r2SCAN+rVV10 predicts that 55ZrO2–45TiO2 glass (mol%) (remark: a learned potential made the glass) has a vibrational entropy at 300 K of 2.13 k_B per atom and a zero-point energy (ZPE) of 71.7 meV/atom.

r2SCAN+rVV10 gives amorphous Ta58Ge30Zr12 oxide (remark: a learned potential made the glass) a vibrational entropy at 300 K of 2.42 k_B per atom and a zero-point energy (ZPE) of 73.5 meV/atom.

r2SCAN+rVV10 predicts that 71.8SiO2–28.2Al2O3 glass (mol%) (remark: a learned potential made the glass) has a vibrational entropy at 300 K of 1.68 k_B per atom and a zero-point energy (ZPE) of 99.0 meV/atom.

r2SCAN+rVV10 gives 41.5Ta2O5–46.2SiO2–6.2Al2O3–6.2La2O3 glass (mol%) (remark: a learned potential made the glass) a vibrational entropy at 300 K of 2.25 k_B per atom and a zero-point energy (ZPE) of 81.2 meV/atom.

r2SCAN+rVV10 predicts that 74ZnO–15MgO–11GeO2 glass (mol%) (remark: a learned potential made the glass) has a vibrational entropy at 300 K of 2.63 k_B per atom and a zero-point energy (ZPE) of 62.9 meV/atom.

r2SCAN+rVV10 gives Ge14Se86 glass (remark: a learned potential made the glass) a vibrational entropy at 300 K of 5.14 k_B per atom and a zero-point energy (ZPE) of 26.3 meV/atom.

r2SCAN+rVV10 gives amorphous Nb58Si35Ti7 oxide (remark: a learned potential made the glass) a vibrational entropy at 300 K of 2.13 k_B per atom and a zero-point energy (ZPE) of 82.7 meV/atom.

r2SCAN+rVV10 gives Ge30Ga15Se55 glass (remark: a learned potential made the glass) a vibrational entropy at 300 K of 4.73 k_B per atom and a zero-point energy (ZPE) of 27.1 meV/atom.

r2SCAN+rVV10 predicts that Ge35Si26Se39 glass (remark: a learned potential made the glass) has a vibrational entropy at 300 K of 4.05 k_B per atom and a zero-point energy (ZPE) of 36.9 meV/atom.

r2SCAN+rVV10 predicts that Ge21P6Se65S8 glass (remark: a learned potential made the glass) has a vibrational entropy at 300 K of 4.67 k_B per atom and a zero-point energy (ZPE) of 31.0 meV/atom.

r2SCAN+rVV10 gives Ge40Te53S7 glass (remark: a learned potential made the glass) a vibrational entropy at 300 K of 5.39 k_B per atom and a zero-point energy (ZPE) of 22.4 meV/atom.

r2SCAN+rVV10 gives 90ZrO2–5GeO2–5HfO2 glass (mol%) (remark: a learned potential made the glass) a vibrational entropy at 300 K of 2.25 k_B per atom and a zero-point energy (ZPE) of 68.8 meV/atom.